DFT results

In experiments on unstrained PdCo (Fm-3m), the saturation moment per atom is 1.16 μB (extrapolated to 0 K and infinite field, magnetic induction). Within MS2, PdCo in Pmma ((001) in-plane biaxial strain of -1.5%) is found to have a net magnetization of 1.1 μ_B/atom.

Within r2SCAN, Rh$_5$TaSc$_4$ in P4/mmm is found to have a 3d orbital population per Sc atom (occupied states) of 1.8, a scandium 3d band centre (filled states only, Fermi level at zero) of -2.75 eV, a 5d orbital population per Ta atom (occupied states) of 3.8, a tantalum 5d band centre (filled states only, Fermi level at zero) of -3.49 eV, a 4d orbital population per Rh atom (occupied states) of 8.4 and a rhodium 4d band centre (filled states only, Fermi level at zero) of -3.13 eV.